Q: What does r2SCAN+rVV10 give for H30Si14C6O25 (P321)?
A: The net moment per formula unit is 0.00 μB.

Task: estimate the HSE result for Al6O12W (P-1).
Answer: net moment per formula unit 0.00 μB

Task: estimate the r²SCAN result for InIrO6Sr2 (C2/m) (remark: other calculations of this phase find no net moment).
Answer: net moment per formula unit 2.0 μB

Q: What does DFT-LDA give for CrMn3Nb2Ru6 (C2/m) (remark: another spin order may be lower)?
A: The net moment per formula unit is 12.13 μB.

Q: What does r²SCAN give for AuLu2N2 (I4/mmm)?
A: The net moment per formula unit is 0.00 μB.

Q: What does GAM give for FeGa2Hf (Cmcm) (remark: another spin order may be lower)?
A: The net moment per formula unit is 1.79 μB.

Q: What does r2SCAN+rVV10 give for Sc5SiTe4 (R-3m)?
A: The net moment per formula unit is 0.00 μB.

Task: estimate the r2SCAN+U result for Ho2NiMnO6 (P21/c) (remark: 4f moments left out).
Answer: net moment per formula unit 5.0 μB

Q: What does r²SCAN give for F30In4Li2NaRh5 (P-3)?
A: The net moment per formula unit is 0.00 μB.

Task: estimate the r²SCAN result for La2PtSi3 (P6/mmm).
Answer: net moment per formula unit 0.00 μB

Q: What does vdW-DF2 give for B2 CoFe (Pm-3m)?
A: The net moment per formula unit is 4.39 μB.

Q: What does r²SCAN give for EuH6MnNa (F-43m)?
A: The net moment per formula unit is 5.00 μB.

Q: What does r²SCAN give for NaPF6 (Fm-3m)?
A: The net moment per formula unit is 0.00 μB.

Q: What does r²SCAN give for C2KN2O2Re (P4/mmm)?
A: The net moment per formula unit is 0.00 μB.

Task: estimate the r2SCAN+rVV10 result for AcKPb2 (Fm-3m).
Answer: net moment per formula unit 0.00 μB

Task: estimate the GGA-PBE result for CLu4N2Sn (P3m1).
Answer: net moment per formula unit 0.00 μB

Task: estimate the r²SCAN result for LiCuMgF6 (P-31c).
Answer: net moment per formula unit 0.00 μB

Task: estimate the r²SCAN result for AlFeNb (Imma).
Answer: net moment per formula unit 0.00 μB

Q: What does r²SCAN give for GaMn2NZr3 (Fd-3m)?
A: The net moment per formula unit is 0.00 μB.

Q: What does DFT-LDA give for Cl3Mn (P3_212) (remark: not the ground state)?
A: The net moment per formula unit is 4.0 μB.

Q: What does GGA-PBEsol give for Co4Ni3Cu (P2/m) (remark: another spin order may be lower)?
A: The net moment per formula unit is 8.36 μB.

Q: What does r²SCAN give for O6Sc2W (P-31m)?
A: The net moment per formula unit is 0.00 μB.

Task: estimate the GGA-PBE result for NiAs-type CrTe.
Answer: net moment per formula unit 3.42 μB

Q: What does AM05 give for MnFe3N4 (P-43m)?
A: The net moment per formula unit is 0.32 μB.

Task: estimate the r2SCAN+SOC result for KVF2Cl2 (P4/mmm) (remark: another spin order may be lower).
Answer: net moment per formula unit 2.00 μB

Task: estimate the r²SCAN result for LuRbSe2 (R-3m).
Answer: net moment per formula unit 0.00 μB

Task: estimate the PBE+U result for Li5Co2Mn5O12 (C2) (remark: another spin order may be lower).
Answer: net moment per formula unit 25.99 μB

Q: What does r2SCAN+rVV10 give for LuS3Y (Pnma)?
A: The net moment per formula unit is 0.00 μB.

Task: estimate the r2SCAN+rVV10 result for VSnSe4 (P-3m1) (remark: another spin order may be lower).
Answer: net moment per formula unit 1.09 μB

Q: What does PBEsol+SOC give for CuSb2U (P4/nmm) (remark: another spin order may be lower)?
A: The net moment per formula unit is 1.83 μB.

Task: estimate the r²SCAN result for AgRhY4 (F-43m).
Answer: net moment per formula unit 0.00 μB

Q: What does PBE+U give for Cr4LiMn3O12 (Im-3) (remark: another spin order may be lower)?
A: The net moment per formula unit is 22.0 μB.